{"formula": "GaN", "case": "Al migration by the interstitial mechanism, wurtzite, charge +1", "xc": "HSE06", "remark": "this method missed its lab check", "migration energy barrier E_m within the (0 0 1) plane [eV]": 1.44}